Calculated properties

Crystal  Symmetry  Method  MCA constant [MJ/m³]  Magnetic anisotropy ΔE [meV per magnetic atom]
rhombohedral Zr2Mo3Cr  R-3m  r2SCAN + SOC  0.25  0.17